Calculated properties

SG4 gives LaLuO3 (Pnma) a unit cell volume of 288.5 Å³, a number of formula units Z of 4 and a volume per atom of 14.43 Å³.
r2SCAN+rVV10 gives Cu16Hg7ReSi8Te24S8 (Cm) a cell volume V of 3201 Å³ and a number of formula units Z of 2.